DFT results

When Sn2CdS3 [I4/mmm] is calculated with DFT (LDA), the unit cell volume is 261.9 Å³ and the number of atoms in the cell is 12.